First-principles data

With HSE06 hybrid DFT, we obtain for CaSr2TeO6 [I4/m] a calculated E_g (direct) of 5.46 eV.
Calculations on sodium rhenate(VII) (NaReO4) [I41/a] with HSE06 hybrid DFT yield a calculated E_g (direct) of 5.04 eV.